{"compound": "ThCu₂(0001) surface", "space_group": "#191", "method": "GGA-PBE", "surface formation energy [J/m2]": 1.34}
{"compound": "Cs2CaI4", "space_group": "I4/mmm", "system": "(001) surface", "method": "r2SCAN+rVV10", "surface formation energy [J/m2]": 0.12}
{"compound": "Ir₃In₂Ga₂(103) surface", "space_group": "#123", "method": "r²SCAN", "surface formation energy [J/m2]": 1.25}
{"compound": "ScAg₂Al(110) surface", "space_group": "#225", "method": "r2SCAN+rVV10", "surface formation energy [J/m2]": 1.51}
{"compound": "In2NSb", "space_group": "R3m", "system": "(11-20) surface, 7.8 Å film", "method": "GGA-PBEsol", "surface formation energy [J/m2]": 0.24}
{"compound": "NaTaN2", "space_group": "R-3m", "system": "(10-14) surface", "method": "r²SCAN", "surface formation energy [J/m2]": 0.92}
{"compound": "Ba₂AuO₂Br(011) surface", "space_group": "#71", "method": "r2SCAN+rVV10", "surface formation energy [J/m2]": 0.47}
{"compound": "AgSe", "space_group": "Fm-3m", "system": "(100) surface", "method": "r²SCAN", "surface formation energy [J/m2]": 0.34}
{"compound": "CuO", "space_group": "P42/mmc", "system": "(101) surface, 7.7 Å film", "method": "GGA-PBE", "surface formation energy [J/m2]": 0.59}
{"compound": "TiSiO₄(110) surface", "space_group": "#109", "system": "t_film = 4.4 Å", "method": "revPBE", "remark": "doubtful: it includes the strain energy of another functional's geometry", "surface formation energy [J/m2]": 0.47}
{"compound": "MoGeC2", "space_group": "P3m1", "system": "(11-20) surface, 8.0 Å film", "method": "PET-OMat-S (machine-learned potential)", "surface formation energy [J/m2]": 1.71}
{"compound": "CsZr₂As₂(100) surface", "space_group": "#139", "system": "t_film = 6.8 Å", "method": "GGA-PBE", "remark": "doubtful: it includes the strain energy of another functional's geometry", "surface formation energy [J/m2]": 0.94}